Within DFT (PBEsol), CsPrCdTe3 [Cmcm] is found to have a volume of the conventional unit cell (24 atoms) of 902.6 Å³.